compound; symmetry; case; functional; remark; result
Ba2ZnS3; Pnma; electrons; HSE06 + spin-orbit coupling; -; "highest power factor over relaxation time (300 K) 4.0 ×10¹⁰ W/(m K² s); highest power factor over relaxation time (600 K) 11 ×10¹⁰ W/(m K² s); highest power factor over relaxation time (900 K) 20 ×10¹⁰ W/(m K² s)"
orthorhombic Au2O3(010) on top of orthorhombic Ta3N5(001); -; -; r2SCAN+rVV10 with HSE06 band edges; -; "valence offset (film less substrate) -1.02 eV; conduction offset (film less substrate) -0.752 eV"
BeSe2; Pnnm; at 2 GPa; r²SCAN; -; volume 17.3 Å³/atom
Sr6HoSc(BO3)6; R-3, rhombohedral; -; r²SCAN; -; "distance to the next conduction band 0.00 eV; hole mass 8.5 m_e; hole density of states mass 16 m_e; effective density of valence states at 300 K 1.6e+21 per cm³"
Sc6Ge2SeS3; C2/m, monoclinic; -; r²SCAN; metallic, and in good metals electrons carry most of the heat; "bulk over shear modulus 1.47; longitudinal sound speed 6.36 km/s; transverse sound speed 3.80 km/s; mean sound speed 4.20 km/s; Debye temperature 466 K; minimum lattice thermal conductivity 1.1 W/(m K)"
Y4In2CN; P-3m1; -; r²SCAN; -; formation energy -0.86 eV/atom
RbTlS2; P-6m2; -; SCAN+rVV10; -; computed smallest direct gap 1.996 eV
IrSn2(111) surface; Fm-3m, cubic; Sn termination above Ir; r²SCAN; -; work function 4.45 eV